First-principles data

| Formula | Symmetry | System | Functional | Electron mobility at 300 K (AMSET) [cm²/Vs] | Electron mobility μ_e at 300 K along the second-highest-mobility axis (AMSET) [cm²/Vs] | Polar optical phonon (POP) fraction of intrinsic electron scattering at 300 K [%] | Polar optical phonon scattering rate of electrons in the pure crystal at 300 K [per ps] | AMSET-calculated mobility at 300 K for an electron concentration of 10¹⁹ cm⁻³ [cm²/Vs] | Electrical conductivity σ calculated with AMSET for 10¹⁹ cm⁻³ electron doping at 300 K [S/cm] | experiment |
|---|---|---|---|---|---|---|---|---|---|---|
| LiNbO3-type ZnSnO3 | R3c, #161 | temperature: 300, bands: hse06, carriers: electrons, doping: 19 | AMSET (r²SCAN's bands fitted to HSE06's, with spin-orbit coupling) | 184 | 185 | 94 | 37.0 | 173 | 276 | ZnSnO3 (phase not stated): electron mobility = 15 cm²/(V s) (film, 1e+20 carriers per cm³, Hall mobility, approximate value) |